Within r²SCAN+rVV10, Sr7LaBi6Br2 (P4/mmm) is found to have a second-highest principal plasma energy divided by the highest of 1, a solar absorptivity of a planar surface of 67 %, a T_vis (daylight, 200 nm thick film) of 3 %, a −ε1/ε2 at 555 nm of 0.00, an optical reflectivity at a wavelength of 555 nm of 20 % and a 555 nm reflectivity contrast between light polarizations of 1 points.
Within r²SCAN+rVV10, Rb2SiTe2Se (C2/m) is found to have an electron effective mass mn* (density of states) of 0.92 m_e, a 300 K effective density of conduction-band states NC of 2.2e+19 per cm³, an energy separation between the two lowest conduction bands of 0.78 eV, a hole mass of 1.8 m_e, a hole density-of-states effective mass of 2.3 m_e and an effective valence band density of states (300 K) of 8.6e+19 per cm³.
The (011) surface of Y7ScO12 (C2/c) was studied in r²SCAN, where its surface energy per unit area equals 1.31 J m⁻².
Within r²SCAN, KEu2Si4O10F (P21/c) is found to have an energy above the hull (EAH) of 0.0 meV/atom, a cohesive energy per atom of 6.09 eV/atom and a mass per unit volume of 4.06 g/cm^3.